Calculated properties

PBE0 run on CsTiTeSe [Cc, monoclinic] finished: unit-cell volume (Z = 4) = 642.5 Å³, volume per atom = 40.16 Å³
DFT-HSE06 run on Ta₆PdRhPt₄ [I4/mmm, tetragonal] finished: unit-cell volume = 382.1 Å³, number of formula units Z = 2
DFT-PBEsol run on RuCoNi₃Ag₃ [P1, triclinic] finished: unit-cell volume (Z = 1) = 105.3 Å³
MACE-MPA-0 (machine-learned potential) run on AlGaTiO₅ [Cmc2₁, orthorhombic] finished: unit-cell volume (32 atoms) = 351.8 Å³, volume per atom = 10.99 Å³
DFT-r2SCAN run on LaGaO₂ [P2₁, monoclinic] finished: unit-cell volume = 1325 Å³, number of formula units Z = 20
DFT (LDA) run on ZrCl₄ [P2/c, monoclinic] finished: unit-cell volume (Z = 2) = 248.0 Å³, volume per atom = 24.80 Å³
DFT (LDA) run on InAl₃NSb₃ [R3m, rhombohedral] finished: unit-cell volume (hexagonal axes, 24 atoms) = 601.7 Å³
SevenNet-l3i5+D3(BJ) (machine-learned potential) run on ordered In₀.₇₅Ga₀.₂₅Se₀.₇₅S₀.₂₅ [Pm, monoclinic] finished: unit-cell volume = 443.1 Å³, number of atoms in the cell = 16
DFT-r2SCAN run on V₂MoCo₉ [P4/mmm, tetragonal] finished: unit-cell volume = 131.6 Å³, number of formula units Z = 1, volume per atom = 10.97 Å³
AM05 run on BaMnGa₂Ge [P4/mmm, tetragonal] finished: unit-cell volume = 101.3 Å³, number of atoms in the cell = 5
DFT-PBEsol run on BaSr2RuSb2O6 [P3m1] finished: unit-cell volume = 187.3 Å³, number of formula units Z = 1
rev-vdW-DF2 run on In₃AlAs₂Sb₂ [P3m1, trigonal] finished: unit-cell volume = 246.1 Å³, number of formula units Z = 1
r2SCAN+D3(BJ) run on H₂InBr₅ [P1, triclinic] finished: unit-cell volume = 228.9 Å³, number of atoms in the cell = 8
DFT-HSE06 run on Cs₂MgBr₂Cl₂ [I4/mmm, tetragonal] finished: unit-cell volume (14 atoms) = 479.5 Å³
DFT-HSE06 run on L12 Ti₃Al [Pm3̄m, cubic] finished: unit-cell volume = 65.78 Å³, number of atoms in the cell = 4
r2SCAN+rVV10 run on TaRhGe [Pnma, orthorhombic] finished: unit-cell volume = 181.3 Å³, number of formula units Z = 4
DFT-PBE run on BaPd₂Te₂ [I4/mmm, tetragonal] finished: unit-cell volume (Z = 2) = 265.5 Å³, volume per atom = 26.55 Å³
DFT-r2SCAN run on V₃Co₂Ru₄Be₃ [P3̄m1, trigonal] finished: unit-cell volume (12 atoms) = 138.0 Å³
DFT-r2SCAN run on LaCdAl₂ [Cmcm, orthorhombic] finished: unit-cell volume (16 atoms) = 383.7 Å³
DFT-r2SCAN run on Ta₃W₂Ru [Cmm2, orthorhombic] finished: unit-cell volume (12 atoms) = 197.6 Å³
r2SCAN+D3(BJ) run on LaFI2 [P63/mmc] finished: unit-cell volume (8 atoms) = 251.1 Å³
DFT-HSE06 run on La2InCu [Fm-3m] finished: unit-cell volume = 461.7 Å³, number of formula units Z = 4
DFT (LDA) run on Sn₂PbSi [Pmm2, orthorhombic] finished: unit-cell volume (4 atoms) = 120.8 Å³, volume per atom = 30.19 Å³
DFT (LDA) run on CaGa2Se4 [P-42m] finished: unit-cell volume (Z = 1) = 191.9 Å³
vdW-DF-cx run on Li₄Si₂PN₃ [Amm2, orthorhombic] finished: unit-cell volume = 343.5 Å³, number of atoms in the cell = 20
revPBE run on BiAs [P6₃/mmc, hexagonal] finished: unit-cell volume = 114.0 Å³, number of atoms in the cell = 4, volume per atom = 28.50 Å³
rSCAN run on ordered AlP₀.₅As₀.₅ [I4̄2d, tetragonal] finished: unit-cell volume = 345.5 Å³, number of atoms in the cell = 16
DFT-r2SCAN run on Mg₄PAsI₂ [P2/m, monoclinic] finished: unit-cell volume = 195.1 Å³, number of formula units Z = 1
DFT-PBEsol run on Ga₃Al₃As₅Sb [P3m1, trigonal] finished: unit-cell volume (12 atoms) = 284.6 Å³
rSCAN run on rhombohedral Sb finished: unit-cell volume (hexagonal axes, 6 atoms) = 190.8 Å³
DFT-HSE06 run on Hf₂TeSe [Pmc2₁, orthorhombic] finished: unit-cell volume = 175.4 Å³, number of formula units Z = 2
DFT-r2SCAN run on Ti₃CrN₂ [Imma, orthorhombic] (remark: doubtful) finished: unit-cell volume = 286.1 Å³, number of atoms in the cell = 24